DFT results

compound & space group & system & method & remark & result & expt. \\
\hline
monoclinic GaBr2I & C2/m, No. 12 & in the unit cell of ScBr2I & r2SCAN & - & hole mass (harmonic mean over directions) 1.317 m_e & - \\
Ba3NiSn4 & Pmmn & - & r2SCAN & - & plasma frequency 2.18 eV; rms Fermi velocity 3.09 ×10⁵ m/s; resistivity times mean free path 35.3 ×10⁻¹⁶ Ω m²; lowest plasma frequency 1.75 eV; highest plasma frequency 2.56 eV; resistivity times mean free path along best axis 25.4 ×10⁻¹⁶ Ω m² & - \\
MgMn3CrO8 & Cm & - & r2SCAN+U & - & Curie Weiss temperature 79 K & - \\
Ca2Eu2BiAsO & I4mm & - & r2SCAN+rVV10 & - & volume 25.6 Å³ per atom & - \\
monoclinic Ba3AgSn3 & C2/m, No. 12 & - & r2SCAN & - & resistivity times mean free path along worst axis 128 ×10⁻¹⁶ Ω m² & - \\
orthorhombic cesium pentafluoroaluminate & Pmn21, No. 31 & - & HSE06 & - & theoretical least direct gap 8.12 eV; theoretical band gap with spin-orbit coupling 8.08 eV & - \\
tetragonal Ba3SrNi2Sb2O12 & P-4m2, No. 115 & in the unit cell of Ba3SrNi2Bi2O12 & r2SCAN & - & theoretical band gap 0.00 eV & - \\
orthorhombic Fr2Pd3Po4 & Fmmm, No. 69 & - & r2SCAN+rVV10 & - & energy above hull 0.0 meV/atom; density 8.40 g/cm³; formation energy with spin-orbit coupling -0.484 eV/atom & - \\
monoclinic CsNaGe2Br6 & C2/c, No. 15 & - & r2SCAN+rVV10 & - & mean Bader charge (Cs) 0.86 e; mean Bader charge (Na) 0.89 e; mean Bader charge (Ge) 0.91 e; mean Bader charge (Br) -0.60 e & - \\
ZnWO4 & I41/a & - & vdW-DF2 & doubtful: it includes the strain energy of another functional's geometry & energy of formation -2.25 eV per atom & ZnWO4 (monoclinic, P2/c): formation enthalpy -1230.9 kJ/mol (298 K) \\
monoclinic GaSbTe3 & P21/m, No. 11 & - & r2SCAN+rVV10 & - & exfoliation energy 16.3 meV/Å²; exfoliation energy 48 meV/atom; exfoliation energy from a better stacking 16.8 meV/Å² & - \\
trigonal TiVCAs & P-3m1, No. 164 & - & r2SCAN & - & elastic constant (C11) 337 GPa; elastic constant (C12) 113 GPa; elastic constant (C13) 133 GPa; elastic constant (C33) 362 GPa; elastic constant (C44) 177 GPa; elastic constant (C14) -4.3 GPa & - \\
P63/mmc V2AlC(0001) on a R-3m Bi2Te3(0001) substrate & - & - & r2SCAN+rVV10 & this method failed a lab check: work of separation & work of separation 2.50 J/m² & - \\
trigonal NiCu3Al6 & P3m1, No. 156 & - & r2SCAN & - & theoretical band gap 0.00 eV & - \\
TaNbV2O6 & R3 & - & r2SCAN+U & - & mean electron mass 3.90 electron masses & - \\
monoclinic C20H12I2N4O4 & Cc, No. 9 & - & rVV10 & - & lowest optical phonon at the zone centre (negative if imaginary) 20.48 cm⁻¹ & - \\
monoclinic silver sulfite & P21/c, No. 14 & - & r2SCAN & - & bulk modulus 53 GPa & - \\
rhombohedral ZnAl4Sb4S & R3m, No. 160 & +3.38% [0001]/[1-100] shear strain & PBEsol & - & lowest optical phonon at the zone centre (negative if imaginary) 35.60 cm⁻¹ & - \\
Ta3NbFe4Co4Ga4 & P-43m & -3% biaxial strain in the (111) plane & PBEsol & - & volume 12.2 Å³ per atom & - \\
C5H9N2O4P & P21 & - & r2SCAN+rVV10 & - & electron density of states mass 14 m_e; effective density of conduction states at 300 K 1.4e+21 per cm³; distance to the next conduction band 0.00 eV; hole mass 6.9 m_e; hole density of states mass 15 m_e; effective density of valence states at 300 K 1.4e+21 per cm³ & - \\
monoclinic In5Ga2Sn4 & C2/m, No. 12 & - & r2SCAN & - & resistivity times mean free path along worst axis 13.6 ×10⁻¹⁶ Ω m² & - \\
orthorhombic YIrAl & Pnma, No. 62 & neutral vacant yttrium site, yttrium chemical potential at its upper limit & r2SCAN & - & unrelaxed formation energy 4.02 eV; change of net moment 0.0 μB & - \\
Fm-3m Rb2TeCl6(110) on P2/c ZnWO4(110) & - & - & r2SCAN+rVV10 with HSE06 band edges & - & valence offset (film less substrate) 1.24 eV; conduction offset (film less substrate) -0.0308 eV & - \\
monoclinic RhSbS4 & C2/m, No. 12 & - & r2SCAN+rVV10 & - & exfoliation energy 18.9 meV/Å²; exfoliation energy 69 meV/atom; layer ionisation energy 6.47 eV & - \\
trigonal Ba9Pt2Au4 & P-3c1, No. 165 & - & r2SCAN & - & mean Bader basin volume (Ba) 38.3 Å³; mean Bader basin volume (Pt) 46.5 Å³; mean Bader basin volume (Au) 49.5 Å³ & - \\
tetragonal La2RhPt3Al4 & P-4m2, No. 115 & - & r2SCAN & - & electrons per atom (filled shells, Pt 5d) 9.0; band centre from the Fermi level (filled shells, Pt 5d) -3.92 eV; electrons per atom (filled shells, Al 3p) 2.1; band centre from the Fermi level (filled shells, Al 3p) -3.22 eV & - \\
4H-SiC & P63mc & Ta on Si's site, site 2a at 0 0 0 & DD-RSH-CAM & further charges may be stable & emission width at 300 K (hole capture at charge 0) 0.42 eV & - \\
trigonal LiTlPaCl6 & P-31c, No. 163 & - & r2SCAN+rVV10 & - & electron mass (in the ab plane) 31 m_e & - \\
β-Al0.5Ga1.5O3/β-AlGaO3 heterojunction on β-Al0.5Ga1.5O3(010) & - & - & a dielectric-dependent hybrid + spin-orbit coupling & - & electron barrier from the first layer into the second 0.616 eV; theoretical first layer's gap 5.583 eV; theoretical second layer's gap 6.261 eV & - \\
C4H24Cl2N8NiO8Se4 & P-1 & on the lattice of C4H24Cl2N8NiO8S4 & r2SCAN+rVV10 & - & net moment 0.04 μB per atom & - \\
tetragonal V11ReSi4 & I-42m, No. 121 & - & r2SCAN & - & net moment 0.00 μB per atom & - \\
ruarsite (RuAsS) & P21/c, No. 14 & (010) facet, top layer AsS, then 2 Ru, from the bulk band edges & r2SCAN & - & surface ionization energy 5.43 eV & - \\